First-principles data

According to DFT (r2SCAN), Zn₂NiO₄ (space group P4₁22, No. 91) has a total magnetic moment of 0.00 μB/formula unit.